DFT results

compound; space group; theory; remark; result
Ti₂NAs; P6₃/mmc, no. 194; LDA; -; "conventional cell volume 98.02 Å³; number of atoms in the cell 8; volume per atom 12.25 Å³"
pyrochlore Sn₂Ta₂O₇; -; r2SCAN; -; conventional cell volume (88 atoms) 1201 Å³
Ca2Pd3AuGa4; P-4m2; r2SCAN; -; unit cell volume (10 atoms) 192.1 Å³
CdZnSe₂; R3m, no. 160; PBEsol; -; volume of the unit cell (hexagonal axes, 12 atoms) 302.7 Å³
α-diplatinum silicide; -; PBEsol; -; unit cell volume (6 atoms) 91.79 Å³
half-Heusler LiAlSi; -; r2SCAN; -; "unit cell volume (12 atoms) 206.9 Å³; volume per atom 17.24 Å³"
Cd₂Mn₃O₈; C2/m, no. 12; PBEsol; -; unit cell volume (Z = 2) 289.9 Å³
Al₂InGaS₆; P-6m2, no. 187; MACE-MPA-0 (machine-learned potential); -; "unit cell volume 209.5 Å³; number of formula units Z 1"
InGaTe₂; C2/m, no. 12; PBE; doubtful: it relaxed to a cell whose proportions differ from the given one's by over 8%; "unit-cell volume 226.1 Å³; number of atoms in the cell 8"
NbAsI; Cm, no. 8; PBE; -; unit cell volume (Z = 6) 464.6 Å³
CdZn₂S₃; P6₃mc, no. 186; PET-OMat-S+D3(BJ) (machine-learned potential); -; volume of the unit cell (Z = 2) 255.4 Å³
RaHo₂Th(OH)₁₂; P-6, no. 174; r2SCAN; -; unit cell volume (28 atoms) 272.4 Å³
La₂Th₂CN₃; Pmmm, no. 47; r2SCAN; -; unit cell volume (Z = 1) 147.6 Å³
LiCuInGaO₄; P3m1, no. 156; SevenNet-0 (machine-learned potential); -; "unit cell volume 101.6 Å³; number of formula units Z 1"
HfNbN₂; P4/mmm, no. 123; PBE; -; "cell volume V 44.91 Å³; number of formula units Z 1"
La₄Mn₃AlSi₄B₁₂; C222, no. 21; r2SCAN; -; cell volume (48 atoms) 654.7 Å³